VS4I (P-1) by r2SCAN+rVV10 → unit cell volume 299.4 Å³, number of atoms in the cell 12
K2CdTe2 (Ibam) by PBEsol → unit cell volume (Z = 4) 745.7 Å³, volume per atom 37.29 Å³
CaSnF2I2 (P4mm) by rev-vdW-DF2 → conventional cell volume 148.8 Å³, number of atoms in the cell 6, volume per atom 24.80 Å³
ScCo2 (Fd-3m) by r2SCAN+rVV10 → volume of the unit cell 324.5 Å³, number of formula units Z 8, volume per atom 13.52 Å³
Rb2TeAt6 (I4/m) by PBEsol → unit cell volume 798.6 Å³, number of formula units Z 2
HfZr3Hg2 (P4mm) by r2SCAN+SOC → cell volume V 132.3 Å³, number of formula units Z 1, volume per atom 22.05 Å³
Ac2O2Se (P-3m1) by r2SCAN → unit cell volume 115.7 Å³, number of atoms in the cell 5
Zn3InAlO6 (R3m) by LDA → unit cell volume (hexagonal axes, Z = 3) 367.6 Å³, volume per atom 11.14 Å³